Calculated properties

We ran r2SCAN on Ba1 O6 Sr1 Zr2 in P4/mmm and found that its cell volume V is 145.7 Å³ and its number of formula units Z is 1.

When Cu1 K1 O1 in I4/mmm is calculated with r2SCAN, the volume of the unit cell (24 atoms) is 469.2 Å³.

When Ge2 Ta3 in P4/mbm is calculated with r2SCAN, the volume of the unit cell (10 atoms) is 164.7 Å³.

When Ag14 Co1 Ru1 in Cmmm is calculated with PBEsol, the conventional cell volume is 515.3 Å³, the number of atoms in the cell is 32 and the volume per atom is 16.10 Å³.

When LiAl2B4N in R-3m is calculated with r2SCAN, the unit-cell volume (hexagonal axes, 24 atoms) is 206.6 Å³ and the volume per atom is 8.610 Å³.

We ran PBEsol on Co1 Pt3 in C2/m and found that its unit cell volume (Z = 2) is 112.9 Å³ and its volume per atom is 14.11 Å³.

We ran r2SCAN on Li1 Ni2 Y6 in Immm and found that its volume of the conventional unit cell (Z = 4) is 925.2 Å³ and its volume per atom is 25.70 Å³.

When Mg1 O4 Se1 in Pmn21 is calculated with PBEsol, the unit-cell volume (12 atoms) is 141.9 Å³ and the volume per atom is 11.82 Å³.

We ran LDA on Au2 Re1 Ti3 in P4/mmm (remark: doubtful) and found that its unit cell volume is 93.82 Å³, its number of formula units Z is 1 and its volume per atom is 15.64 Å³.

We ran r²SCAN+rVV10 on Ga1 Na1 S1 Se1 in I212121 and found that its cell volume (16 atoms) is 382.6 Å³.

When Br5 Cs1 Yb2 in I4/mcm is calculated with r²SCAN+rVV10, the unit cell volume (32 atoms) is 994.9 Å³.

When Au1 Ba5 Zn4 in P4/mmm is calculated with PET-MAD-S 1.6 (machine-learned potential), the unit cell volume (Z = 1) is 331.7 Å³.

We ran LDA on Al3 Ga1 N4 in P-43m and found that its cell volume is 83.02 Å³, its number of formula units Z is 1 and its volume per atom is 10.38 Å³.

When Lu2 S2 Te1 in Immm is calculated with r²SCAN+rVV10, the unit cell volume is 277.1 Å³, the number of formula units Z is 2 and the volume per atom is 27.71 Å³.

We ran r2SCAN on Al2 Cu1 Pd6 in Fmmm and found that its cell volume is 507.9 Å³ and its number of formula units Z is 4.

We ran r²SCAN+D3(BJ) on beta-GaS in P63/mmc and found that its conventional cell volume is 173.1 Å³ and its number of atoms in the cell is 8.

We ran r2SCAN on As3 Mo2 in C2/m and found that its unit cell volume (Z = 4) is 348.7 Å³ and its volume per atom is 17.44 Å³.

We ran PBE on In4Ga2P3Sb3 in P3m1 and found that its cell volume V (12 atoms) is 358.7 Å³ and its volume per atom is 29.89 Å³.

When C18H13BrN2O2 in Pc is calculated with r²SCAN+rVV10, the volume of the unit cell (72 atoms) is 715.7 Å³ and the volume per atom is 9.940 Å³.

We ran r²SCAN+rVV10 on Na2C6O6S2Cl4·2H2O in P21/c and found that its cell volume V (Z = 2) is 674.4 Å³ and its volume per atom is 12.97 Å³.

When As1 P7 Sr5 in Cm is calculated with PET-OMat-S (machine-learned potential), the conventional cell volume (Z = 2) is 689.7 Å³.

We ran SevenNet-l3i5+D3(BJ) (machine-learned potential) on In1 S1 in P63/mmc and found that its cell volume is 211.9 Å³ and its number of atoms in the cell is 8.

When Ca3 In1 N3 in Cmcm is calculated with r2SCAN, the unit cell volume (28 atoms) is 478.2 Å³.

When Ge1 S4 Ta1 in P21/m is calculated with r²SCAN+rVV10, the volume of the unit cell (24 atoms) is 517.7 Å³.

We ran r2SCAN on Li4AgNp3Se8 in R-3m and found that its cell volume V (hexagonal axes, 48 atoms) is 1122 Å³.

When YbZrF6 in Fm-3m is calculated with r2SCAN, the conventional cell volume (32 atoms) is 635.5 Å³.

When Cl4 Cu1 Sc1 in P2/m is calculated with PBE+D3(BJ), the cell volume is 133.5 Å³ and the number of formula units Z is 1.

When Au1 Be1 Sc1 in P-62m is calculated with r2SCAN, the unit cell volume (Z = 3) is 146.8 Å³.

We ran r2SCAN on Ge2 Pd2 Pt1 Si1 Ti3 in Amm2 and found that its unit cell volume (Z = 2) is 274.9 Å³.

We ran r²SCAN+rVV10 on Fr3RhO3 in P21/m and found that its unit cell volume is 370.9 Å³ and its number of formula units Z is 2.

We ran PET-MAD-S 1.6+D3(BJ) (machine-learned potential) on C1 O2 in Pnma and found that its unit cell volume is 170.7 Å³ and its number of formula units Z is 4.

When Cu1 H2 Na1 S2 in Pccm is calculated with WC (remark: doubtful: it relaxed to a cell whose proportions differ from the given one's by over 8%), the conventional cell volume (Z = 2) is 186.3 Å³ and the volume per atom is 15.52 Å³.